formula	space group	functional	remark	result
TiPt2Ga	P63/mmc	optB88-vdW	-	volume of the conventional unit cell 130.9 Å³; number of formula units Z 2; volume per atom 16.37 Å³
N4NbTaV2	Pmm2	GGA-PBEsol	-	unit cell volume 76.64 Å³; number of atoms in the cell 8; volume per atom 9.580 Å³
MoSe8Ta3	Imm2	r2SCAN+D3(BJ)	-	volume of the unit cell (Z = 2) 523.1 Å³; volume per atom 21.79 Å³
AuAsS	Pnma	MACE-MPA-0 (machine-learned potential)	doubtful: it relaxed to a cell whose proportions differ from the given one's by over 8%	unit cell volume 291.4 Å³; number of atoms in the cell 12
CaCl6CsU	P-31c	r2SCAN+U	-	cell volume V 686.7 Å³; number of atoms in the cell 18
Cu4O4S3SeY4	I4mm	MACE-MPA-0+D3(BJ) (machine-learned potential)	-	unit cell volume (32 atoms) 483.8 Å³
BF3	Pm-3m	r²SCAN	-	cell volume 33.12 Å³; number of formula units Z 1
ReS8Sn2W	Pmm2	GGA-PBEsol	doubtful: the cells may differ in a second way, such as a distortion that only some of them made, so their differences needn't come from the stated change	conventional cell volume 239.2 Å³; number of atoms in the cell 12
L12 TiPd3	Pm-3m	r²SCAN	-	unit cell volume 59.24 Å³; number of formula units Z 1
O2Ti	P2_1/m	r²SCAN	-	unit-cell volume (24 atoms) 279.4 Å³
TaW2	Fd-3m	MS-PBEl	-	cell volume V (24 atoms) 410.8 Å³; volume per atom 17.12 Å³
BGeNi5	P4/mmm	r²SCAN	-	unit cell volume 71.96 Å³; number of formula units Z 1
Hf2Ir5Mn	Amm2	GGA-PBEsol	-	unit cell volume 241.4 Å³; number of formula units Z 2
Cd3S3SeZn	Pm	r²SCAN	-	cell volume V 197.8 Å³; number of formula units Z 1
AlCsO4Si	Pna2_1	GGA-PBEsol	-	unit cell volume 459.5 Å³; number of atoms in the cell 28; volume per atom 16.41 Å³
OTeZr	P4/nmm	r²SCAN	-	unit cell volume 124.3 Å³; number of atoms in the cell 6
Mo2S8SnTi	C2/m	r²SCAN	-	unit cell volume (24 atoms) 493.3 Å³
B2BaRh3	P6/mmm	SevenNet-0 (machine-learned potential)	-	unit cell volume (6 atoms) 87.24 Å³; volume per atom 14.54 Å³
CrN	I4/mmm	GGA-PBEsol	-	conventional cell volume 33.76 Å³; number of formula units Z 2; volume per atom 8.440 Å³
cubic BiLi3	Fm-3m	r²SCAN	-	unit cell volume 303.5 Å³; number of formula units Z 4
Cd2GeP4Si	I-4	r2SCAN+rVV10	-	conventional cell volume 345.9 Å³; number of formula units Z 2
Al2CIn2	R-3m	r²SCAN	-	unit cell volume (hexagonal axes) 248.1 Å³; number of formula units Z 3
Ag2SiTe3	Cmc2_1	r2SCAN+rVV10	-	volume of the conventional unit cell (24 atoms) 717.6 Å³
Fe6Al2O	Fm-3m	r²SCAN	doubtful	volume of the conventional unit cell (36 atoms) 435.1 Å³; volume per atom 12.09 Å³